Calculated properties

When Ir₃La₆O (space group Cmc2₁) is calculated with r²SCAN, the unit cell volume is 1132 Å³ and the number of atoms in the cell is 40.